First-principles data

With r2SCAN meta-GGA, we obtain for kesterite Ag2ZnGeS4 in I-4, #82 a κ_L along the highest-κ direction at 300 K (r2SCAN, BTE) of 0.81 W m⁻¹ K⁻¹, a mean κ_lat at 300 K with no phonon–isotope scattering (r2SCAN phonon BTE) of 0.76 W m⁻¹ K⁻¹, a r2SCAN BTE 4ph share of heat-carrying phonon scattering at T = 300 K of 31.7 %, a phonon mean free path at 50% cumulative lattice thermal conductivity at 300 K (BTE, r2SCAN) of 8.4 nm, a κ_ph,a (300 K, r2SCAN BTE) of 0.81 W m⁻¹ K⁻¹ and a κ_ph(300 K) parallel to b from the Peierls–Boltzmann equation at the r²SCAN level of 0.81 W m⁻¹ K⁻¹.